DFT results

According to r²SCAN+rVV10, rhombohedral NiSb<sub>2</sub>Te<sub>5</sub> (space group #148) has a unit cell volume (hexagonal axes) of 2930 Å³, a number of formula units Z of 12 and a volume per atom of 30.52 Å³. At the r2SCAN level, trigonal SrGa<sub>2</sub>H<sub>2</sub> (space group #164) shows a volume of the conventional unit cell (Z = 1) of 78.30 Å³.